Simulation summary

rock-salt lead selenide [Fm$\bar{3}$m, no. 225] / GW (G₀W₀@PBE) / computed band-gap energy 0.59 eV; vs experiment: band gap 0.27 eV (halite)
rhombohedral CaCN$_2$ (calcium cyanamide) [R$\bar{3}$m, no. 166] / evGW0 / computed band-gap energy 5.99 eV